Simulation summary

- Nd4Bi3Te in No. 139: r2SCAN+rVV10 (remark: 4f moments left out) magnetic moment 0.00 μB per formula unit
- La2Ni3 in No. 64: DFT-r2SCAN total spin moment 0.00 μB/formula unit
- PbVO4 in No. 88: r2SCAN+U magnetic moment 0.00 μB/formula unit
- Mg3MnO4 in No. 139: r2SCAN+U magnetic moment 0.00 μB/formula unit
- FeIrZn4 in No. 12: optB88-vdW total magnetic moment 0.00 μB/formula unit
- Ti2PdPt3 in No. 65: DFT-r2SCAN magnetic moment 1.27 μB per formula unit
- Gd4IrIn in No. 216: DFT-r2SCAN total spin moment 3.49 μB/formula unit
- Mn4VN5 in I4/m: DFT-r2SCAN total spin moment per formula unit 0.00 μB
- PbReO3 in Imma: DFT-r2SCAN total magnetic moment per formula unit 0.00 μB
- Au2CoSn in No. 123: WC (remark: another spin order may be lower) magnetic moment 1.53 μB/formula unit
- orthorhombic lithium manganese(III) oxide: DFT-HSE06 total spin moment 0.00 μB per formula unit
- thallium metavanadate in No. 11: DFT-r2SCAN total magnetic moment 0.00 μB per formula unit